According to r2SCAN shifted to the HSE06 gap + spin-orbit coupling, K6AtCl5 [C2/m, No. 12] has a direct absorption onset at α = 1 μm⁻¹ of 4.56 eV, a theoretical offset of the absorption onset above the band gap of 0.08 eV, a direct absorption onset at α = 10 μm⁻¹ of 5.94 eV, a direct optical absorption coefficient α at λ = 589 nm of 0.00 per μm and an ideal solar cell efficiency η (thickness L = 0.5 μm, direct absorption) of 0.0 %.

According to r2SCAN+rVV10 shifted to the HSE06 gap, NpSn2F8 [C2/m] has a direct absorption onset at α = 1 μm⁻¹ of 3.49 eV, a theoretical offset of the absorption onset above the band gap of 0.18 eV, a direct absorption onset at α = 10 μm⁻¹ of 4.40 eV, a direct optical absorption coefficient α at λ = 589 nm of 0.00 per μm and an ideal solar cell efficiency η (thickness L = 0.5 μm, direct absorption) of 1.3 %.

According to r2SCAN+U+rVV10 shifted to the HSE06 gap, CsBiMn2Br8 [R32, No. 155] has a direct absorption onset at α = 1 μm⁻¹ of 3.31 eV, a theoretical offset of the absorption onset above the band gap of 0.07 eV, a direct absorption onset at α = 10 μm⁻¹ of 3.53 eV, a direct optical absorption coefficient α at λ = 589 nm of 0.00 per μm and an ideal solar cell efficiency η (thickness L = 0.5 μm, direct absorption) of 2.1 %.

According to r2SCAN shifted to the HSE06 gap, BaBr2·2H2O [C2/c, No. 15] has a direct absorption onset at α = 1 μm⁻¹ of 5.75 eV, a theoretical offset of the absorption onset above the band gap of 0.04 eV, a direct absorption onset at α = 10 μm⁻¹ of 6.56 eV, a direct optical absorption coefficient α at λ = 589 nm of 0.00 per μm and an ideal solar cell efficiency η (thickness L = 0.5 μm, direct absorption) of 0.0 %.

According to r2SCAN shifted to the HSE06 gap, CsCdPO4 [P21, No. 4] has a direct absorption onset at α = 1 μm⁻¹ of 5.68 eV, a theoretical offset of the absorption onset above the band gap of 0.97 eV, a direct absorption onset at α = 10 μm⁻¹ of 6.31 eV, a direct optical absorption coefficient α at λ = 589 nm of 0.00 per μm and an ideal solar cell efficiency η (thickness L = 0.5 μm, direct absorption) of 0.0 %.

According to r2SCAN+U shifted to the HSE06 gap, CrUO4 [Pbcn] has a direct absorption onset at α = 1 μm⁻¹ of 3.33 eV, a theoretical offset of the absorption onset above the band gap of 0.02 eV, a direct absorption onset at α = 10 μm⁻¹ of 3.46 eV, a direct optical absorption coefficient α at λ = 589 nm of 0.00 per μm and an ideal solar cell efficiency η (thickness L = 0.5 μm, direct absorption) of 2.1 %.

At the r2SCAN+rVV10 shifted to the HSE06 gap level, CmH2Cl [P-3m1, No. 164] shows a direct absorption onset at α = 1 μm⁻¹ of 3.09 eV, a theoretical offset of the absorption onset above the band gap of 0.46 eV, a direct absorption onset at α = 10 μm⁻¹ of 3.85 eV, a direct optical absorption coefficient α at λ = 589 nm of 0.00 per μm and an ideal solar cell efficiency η (thickness L = 0.5 μm, direct absorption) of 3.1 %.

According to r2SCAN shifted to the HSE06 gap, NaAlUO5 [C2/c] has a direct absorption onset at α = 1 μm⁻¹ of 4.34 eV, a theoretical offset of the absorption onset above the band gap of 0.43 eV, a direct absorption onset at α = 10 μm⁻¹ of 4.60 eV, a direct optical absorption coefficient α at λ = 589 nm of 0.00 per μm and an ideal solar cell efficiency η (thickness L = 0.5 μm, direct absorption) of 0.0 %.

According to r2SCAN shifted to the HSE06 gap, TlHSO4 [P21/m, No. 11] has a direct absorption onset at α = 1 μm⁻¹ of 5.95 eV, a theoretical offset of the absorption onset above the band gap of 0.09 eV, a direct absorption onset at α = 10 μm⁻¹ of 6.43 eV, a direct optical absorption coefficient α at λ = 589 nm of 0.00 per μm and an ideal solar cell efficiency η (thickness L = 0.5 μm, direct absorption) of 0.0 %.

According to r2SCAN shifted to the HSE06 gap, Sr2Bi2O5 [Pnma, No. 62] has a direct absorption onset at α = 1 μm⁻¹ of 3.36 eV, a theoretical offset of the absorption onset above the band gap of 0.16 eV, a direct absorption onset at α = 10 μm⁻¹ of 3.45 eV, a direct optical absorption coefficient α at λ = 589 nm of 0.00 per μm and an ideal solar cell efficiency η (thickness L = 0.5 μm, direct absorption) of 1.9 %.

At the r2SCAN shifted to the HSE06 gap level, NaPaN2 [R-3m, No. 166] shows a direct absorption onset at α = 1 μm⁻¹ of 3.94 eV, a theoretical offset of the absorption onset above the band gap of 0.44 eV, a direct absorption onset at α = 10 μm⁻¹ of 4.07 eV, a direct optical absorption coefficient α at λ = 589 nm of 0.00 per μm and an ideal solar cell efficiency η (thickness L = 0.5 μm, direct absorption) of 0.1 %.

According to r2SCAN+rVV10 shifted to the HSE06 gap, Na2CdBr4 [Cmmm] has a direct absorption onset at α = 1 μm⁻¹ of 4.60 eV, a theoretical offset of the absorption onset above the band gap of 0.22 eV, a direct absorption onset at α = 10 μm⁻¹ of 5.24 eV, a direct optical absorption coefficient α at λ = 589 nm of 0.00 per μm and an ideal solar cell efficiency η (thickness L = 0.5 μm, direct absorption) of 0.0 %.